Rh2IrGa3 [P4/mmm]
functional: r²SCAN
resistivity–mean free path product along the worst axis: 19.1 ×10⁻¹⁶ Ω m²

HfZrAsP [P6_3mc, hexagonal]
functional: r²SCAN
resistivity–mean free path product along the worst axis: 44.4 ×10⁻¹⁶ Ω m²

Mg2Ga5 [C2/m, monoclinic]
functional: r²SCAN
resistivity–mean free path product along the worst axis: 9.55 ×10⁻¹⁶ Ω m²

DyCoSn [Pnma, orthorhombic]
functional: r²SCAN
resistivity–mean free path product along the worst axis: 46.9 ×10⁻¹⁶ Ω m²

Y2Fe [I4/mmm]
functional: r2SCAN+rVV10
resistivity–mean free path product along the worst axis: 21.4 ×10⁻¹⁶ Ω m²

ordered LaSb0.5P0.5 [P4/mmm, tetragonal]
functional: r2SCAN+rVV10
resistivity–mean free path product along the worst axis: 580 ×10⁻¹⁶ Ω m²

Sc4MgRhCu2 [R-3m]
functional: r²SCAN
resistivity–mean free path product along the worst axis: 15.9 ×10⁻¹⁶ Ω m²

Nb3Rh2Ir [P4/mmm, tetragonal]
functional: r²SCAN
resistivity–mean free path product along the worst axis: 7.37 ×10⁻¹⁶ Ω m²

BaLa5Bi6 [C2/m, monoclinic]
functional: r2SCAN+rVV10
resistivity–mean free path product along the worst axis: 42.4 ×10⁻¹⁶ Ω m²

Ir2Pd3 [R-3m, rhombohedral]
functional: r²SCAN
resistivity–mean free path product along the worst axis: 8.37 ×10⁻¹⁶ Ω m²

Zr3Te4 [C2/m, monoclinic]
functional: r2SCAN+rVV10
resistivity–mean free path product along the worst axis: 80.5 ×10⁻¹⁶ Ω m²

CuZnAl4 [I4_1/amd, tetragonal]
functional: r²SCAN
resistivity–mean free path product along the worst axis: 13.6 ×10⁻¹⁶ Ω m²